{"compound": "R-3m Sb(0001) on F-43m AlP(110)", "method": "r2SCAN+rVV10", "shortest nearest-neighbor distance across the interface [Å]": 2.82, "interface dipole [eV]": -0.394}
{"compound": "tetragonal Mo₂N(001) on an orthorhombic SiSe₂(010) substrate", "method": "r2SCAN+rVV10", "shortest nearest-neighbor distance across the interface [Å]": 2.56, "interface dipole [eV]": -1.24}
{"compound": "orthorhombic Ag₃Sn(001) on a monoclinic ScAl₃N₄(010) [wurtzite (11-20)] substrate", "method": "r2SCAN+rVV10", "shortest nearest-neighbor distance across the interface [Å]": 2.20, "interface dipole [eV]": 1.05}
{"compound": "tetragonal AlGaAs₂(001) [zincblende (100)] on an orthorhombic InGaN₂(100) [wurtzite (11-20)] substrate", "method": "r2SCAN+rVV10", "shortest nearest-neighbor distance across the interface [Å]": 1.90}
{"compound": "tetragonal CoGa₃(100) on a cubic CdTe(110) substrate", "method": "r2SCAN+rVV10", "shortest nearest-neighbor distance across the interface [Å]": 2.58}
{"compound": "Pm-3m FeNi3(110) on Fm-3m PbSe(110)", "method": "r2SCAN+rVV10", "shortest nearest-neighbor distance across the interface [Å]": 2.38}
{"compound": "hexagonal Be(101̄0) on an orthorhombic GeAsSe(001) substrate", "method": "r2SCAN+rVV10", "shortest nearest-neighbor distance across the interface [Å]": 2.20, "interface dipole [eV]": 0.08}
{"compound": "monoclinic HfTe₃(001) on a tetragonal AcOCl(001) substrate", "method": "r2SCAN+rVV10", "shortest nearest-neighbor distance across the interface [Å]": 3.71, "interface dipole [eV]": -0.0825}